Formula	Symmetry	Method	Remark	Net magnetic moment [μB per formula unit]
manganese aluminum	No. 123	PBEsol+SOC	other calculations of this phase find no net moment	2.26
BaP2N4	P-62m	r²SCAN	-	0.00
NaAgBi$_{2}$Te$_{4}$	No. 74	r2SCAN+rVV10	-	0.00
W$_{6}$Ni$_{8}$Be$_{15}$	No. 225	r²SCAN	-	0.00
In(CN2)F	Pmmm	HSE06	-	0.00
CoPtNi	No. 156	optB88-vdW	another spin order may be lower	2.72
gallium niobate	No. 88	r²SCAN	-	0.00
Ta$_{2}$Ni$_{2}$Os	No. 123	PBE	-	0.00
Cu2Zn2Ge	P-3m1	r²SCAN	-	0.00
LBO (lithium triborate)	-	r²SCAN	-	0.00
KLuGa2S5	P-4m2	r2SCAN+rVV10	-	0.00
Fe$_{2}$Ni$_{3}$Ag	No. 123	r²SCAN	doubtful: it relaxed to a cell whose proportions differ from the given one's by over 8%; another spin order may be lower	8.20
FeTeCl7	P1	LDA	other calculations of this phase find no net moment	5.00
Sr$_{7}$ScRh$_{8}$Te$_{8}$O$_{48}$	No. 5	r²SCAN	the magnetic order is undecided	7.00
BeSiAs2	Pmc21	r2SCANh	-	0.00
La$_{3}$Ag$_{3}$Au	No. 44	r²SCAN	-	0.52
ScCoCuAl	No. 216	r²SCAN	-	0.00
Mn$_{2}$Ni$_{2}$Nb$_{2}$O$_{9}$	No. 165	r²SCAN	-	0.00
Eu$_{2}$Zn$_{2}$O$_{2}$SeS	No. 156	r²SCAN	-	13.96
ErGa7	Fm-3m	r²SCAN	4f moments left out	0.00
monoclinic lithium metazirconate	No. 15	r2SCAN+D4	-	0.00
MgZnO$_{2}$	No. 65	r2SCAN+rVV10	-	0.00
Lu2RhHg	P4/mmm	r²SCAN	-	0.00
K$_{2}$PdSe$_{2}$	No. 71	HSE06	-	0.00